DFT results

Ba3Fe2NbO9 [P-3m1] by r2SCAN+U (remark: without LO-TO splitting) -> maximum zone-center phonon frequency (no LO-TO splitting) 751 1/cm
CuPtZr4 [Cmmm] by DFT (PBEsol) (remark: without LO-TO splitting) -> maximum zone-center phonon frequency (no LO-TO splitting) 219 1/cm